Rh<sub>2</sub>CoAl (P4/mmm, #123) by r²SCAN => formation enthalpy -0.55 eV per atom
SrRh<sub>6</sub>SbAs<sub>3</sub> (P-6m2, #187) by r²SCAN => formation enthalpy -0.65 eV per atom
C15 LuRh<sub>2</sub> by optB86b-vdW => formation enthalpy -0.74 eV per atom
KLuBeTe<sub>3</sub> (Cmcm, #63) by r2SCAN+rVV10 => formation enthalpy -1.16 eV per atom
NaAlS2 (P-4m2) by r²SCAN => formation enthalpy -1.36 eV per atom
Ba2LuBiO6 (R-3) by SevenNet-l3i5+D3(BJ) (machine-learned potential) => formation enthalpy -2.57 eV per atom
TiFeIrIn (F-43m) by r²SCAN => formation enthalpy -0.37 eV per atom
NbNiB<sub>2</sub> (Pnma, #62) by r²SCAN => formation enthalpy -0.66 eV per atom
BiCuNiO<sub>4</sub> (Imma, #74) by r2SCAN+U => formation enthalpy -0.96 eV per atom
CuCoSnSe<sub>4</sub> (Imma, #74) by PBEsol => formation enthalpy -0.30 eV per atom
Ga<sub>2</sub>HfO<sub>5</sub> (Cmcm, #63) by SevenNet-l3i5 (machine-learned potential) => formation enthalpy -2.42 eV per atom
Gd<sub>3</sub>Ga<sub>2</sub> (I4/mcm, #140) by r²SCAN => formation enthalpy -0.57 eV per atom